Simulation summary

When p-type transport in triclinic AgIn3Se5 (P1, triclinic) is calculated with r²SCAN + SOC (remark: The undoped crystal's own electrons and holes change the coefficient by 10 μV/K or more up to 10¹⁸ per cm³ at 900 K, and the second set's often at heavier doping and lower temperature too. Those values hang on the gap, and on giving electrons and holes the same relaxation time. r2SCAN usually makes a gap too narrow. HSE06 gives these bands a gap of 1.28 eV), the maximum PF/τ at room temperature with a Seebeck coefficient of at least 100 μV/K in magnitude is 8.6 ×10¹⁰ W/(m K² s).
When cubic Li2PtH6 (Fm-3m, cubic) is calculated with DFT-r2SCAN, the bulk modulus B is 33 GPa.